DFT results

DFT-r2SCAN run on Ga₂Fe₅Si (space group I4/mmm, no. 139) finished: calculated density = 7.58 g/cm3, energy relative to competing phases = 46 meV/atom, cohesive energy = 4.33 eV per atom, electronic density of states at the Fermi level N(EF) = 0.54 per eV per atom
r²SCAN+rVV10 run on Rh₃MnSb₄ (space group Pm, no. 6) finished: calculated density = 8.94 g/cm3, cohesive energy = 4.45 eV per atom, electronic density of states at the Fermi level N(EF) = 0.232 per eV per atom
DFT-r2SCAN run on BiCdPt₄Th₄ (space group P4/m, no. 83) finished: calculated density = 13.81 g/cm3, energy relative to competing phases = -12 meV/atom, cohesive energy = 6.13 eV per atom, electronic density of states at the Fermi level N(EF) = 0.53 per eV per atom
DFT-r2SCAN run on Pb₂Ni₂NbSc (space group R3m, no. 160) finished: calculated density = 9.73 g/cm3, energy relative to competing phases = -13 meV/atom, cohesive energy = 4.55 eV per atom
r²SCAN+rVV10 run on amorphous In17Se83 (remark: a learned potential made the glass) finished: mass density (ρ) = 4.81 g/cm3
DFT-r2SCAN run on PbZn₂Si₆As₈ (space group P4₃32, no. 212) finished: calculated density = 4.59 g/cm3, energy relative to competing phases = 24 meV/atom, cohesive energy = 3.50 eV per atom
DFT-r2SCAN run on Cd₂NF (space group I4₁/amd, no. 141) finished: calculated density = 7.340 g/cm3, mean NN distance = 2.339 Å, cell length a = 4.618 Å, c lattice constant = 10.94 Å, average of the 5 shortest interatomic distances from the Cd site = 2.344 Å
a learned potential run on melt-quenched amorphous (SiO₂)₀.₆₄₉(La₂O₃)₀.₁₈₂(Ta₂O₅)₀.₁₃₅(Al₂O₃)₀.₀₃₄ finished: mass density (ρ) = 4.601 g/cm3, number density = 68.139 atoms/nm³, average cation CN = 5.197
r²SCAN+rVV10 run on rock salt YTe (space group Fm-3m, no. 225) finished: calculated density = 6.22 g/cm3, energy relative to competing phases = 35 meV/atom, cohesive energy = 4.97 eV per atom, electronic density of states at the Fermi level N(EF) = 0.56 per eV per atom
r²SCAN+rVV10 run on melt-quenched amorphous (SiO₂)₀.₃₄₅(Ga₂O₃)₀.₁₄₉(ZnO)₀.₂₈₇(WO₃)₀.₂₁₈ (remark: a learned potential made the glass) finished: mass density (ρ) = 4.49 g/cm3
DFT-HSE06 run on TiBa₂GeO₆ (space group P4/mmm, no. 123) finished: calculated density = 6.676 g/cm3, mean NN distance = 2.116 Å, cell length a = 5.549 Å, c lattice constant = 3.968 Å, average of the 6 shortest interatomic distances from the Ti site = 1.989 Å
r²SCAN+rVV10 run on CaO₂ (space group C2/c, no. 15) finished: calculated density = 3.19 g/cm3, energy relative to competing phases = 7 meV/atom, cohesive energy = 4.86 eV per atom; vs observed: CaO2 (I4/mmm): density = 3.23 g/cm³
DFT-r2SCAN run on Na₂BH₄F (space group R3m, no. 160) finished: calculated density = 1.71 g/cm3, cohesive energy = 3.26 eV per atom
DFT-r2SCAN run on zinc-blende BeS (space group F-43m) finished: calculated density = 2.35 g/cm3, energy relative to competing phases = -1225 meV/atom, cohesive energy = 4.59 eV per atom; vs observed: density = 2.36 g/cm³ (cubic, 298 K), cohesive energy = 200.8 kcal/mol (zincblende)
DFT-r2SCAN run on AlIn₃N₃Sb (space group Pm, no. 6) finished: calculated density = 5.764 g/cm3, mean NN distance = 2.110 Å, cell length a = 5.473 Å, unit-cell edge length b = 3.427 Å, c lattice constant = 8.221 Å, lattice parameter β (conventional cell) = 90.63 deg
a learned potential run on amorphous Si60Ta26Y14 oxynitride with 12% N finished: mass density (ρ) = 4.137 g/cm3, number density = 68.550 atoms/nm³, average cation CN = 4.643
DFT-r2SCAN run on ScPo (space group R-3m, no. 166) finished: calculated density = 7.53 g/cm3, energy relative to competing phases = 42 meV/atom, cohesive energy = 4.04 eV per atom, electronic density of states at the Fermi level N(EF) = 0.83 per eV per atom
a learned potential run on melt-quenched amorphous Ge₃₄Se₆₆ (at.%) finished: mass density (ρ) = 3.974 g/cm3, number density = 31.16 atoms/nm³, ⟨r⟩ = 2.688
DFT-r2SCAN run on Ru₄VSi₃ (space group P4/mmm, no. 123) finished: calculated density = 8.91 g/cm3, energy relative to competing phases = 11 meV/atom, cohesive energy = 6.12 eV per atom, electronic density of states at the Fermi level N(EF) = 0.17 per eV per atom
DFT-r2SCAN run on Na2TcPb (space group F-43m), no spin finished: calculated density = 7.21 g/cm3, cohesive energy = 2.21 eV per atom, electronic density of states at the Fermi level N(EF) = 0.779 per eV per atom
DFT-r2SCAN run on Fe5Pt4 (space group I4/mmm) finished: calculated density = 14.18 g/cm3, energy relative to competing phases = 61 meV/atom, cohesive energy = 5.37 eV per atom, electronic density of states at the Fermi level N(EF) = 0.59 per eV per atom
DFT-r2SCAN run on W₇Ti₃₀N₃₉ (space group P-31m, no. 162) finished: calculated density = 7.36 g/cm3, cohesive energy = 6.65 eV per atom, electronic density of states at the Fermi level N(EF) = 0.40 per eV per atom
DFT-r2SCAN run on V2AuGe (space group P-1) finished: calculated density = 10.32 g/cm3, energy relative to competing phases = 42 meV/atom, cohesive energy = 4.44 eV per atom, electronic density of states at the Fermi level N(EF) = 0.42 per eV per atom
DFT-r2SCAN run on HfMg₂B₆ (space group R-3m, no. 166) finished: calculated density = 5.56 g/cm3, energy relative to competing phases = 66 meV/atom, cohesive energy = 5.63 eV per atom, electronic density of states at the Fermi level N(EF) = 0.21 per eV per atom
DFT-r2SCAN run on V₂FeS₄ (space group C2/m, no. 12) finished: calculated density = 4.08 g/cm3
DFT-r2SCAN run on BiGa₃Au₄Ca₂ (space group P-4m2, no. 115) finished: calculated density = 9.69 g/cm3
DFT-r2SCAN run on dreyerite (VBiO₄) finished: calculated density = 6.26 g/cm3, energy relative to competing phases = -61 meV/atom, cohesive energy = 5.17 eV per atom; vs observed: density = 6.25 g/cm³ (dreyerite, X-ray)
DFT (LDA) run on Ga₃Co₂ (space group I4/mmm, no. 139) finished: calculated density = 8.25 g/cm3, energy relative to competing phases = 148 meV/atom, electronic density of states at the Fermi level N(EF) = 0.51 per eV per atom
a learned potential run on melt-quenched amorphous Si₁₈As₂₉S₅₃ (at.%) finished: mass density (ρ) = 2.449 g/cm3, number density = 33.691 atoms/nm³, ⟨r⟩ = 2.662
DFT-r2SCAN run on Al₄PtPd (space group P4/mmm, no. 123) finished: calculated density = 6.61 g/cm3, energy relative to competing phases = 25 meV/atom, cohesive energy = 4.82 eV per atom, electronic density of states at the Fermi level N(EF) = 0.37 per eV per atom
r²SCAN+U+rVV10 run on Cu(CO)(HF)(BF4) (space group P21/m) finished: calculated density = 2.72 g/cm3, energy relative to competing phases = 96 meV/atom
DFT-HSE06 run on Zn₂CsRbAsP (space group C2/m, no. 12) finished: calculated density = 4.363 g/cm3, mean NN distance = 2.831 Å, cell length a = 23.85 Å, unit-cell edge length b = 4.195 Å, c lattice constant = 7.271 Å, lattice parameter β (conventional cell) = 107.8 deg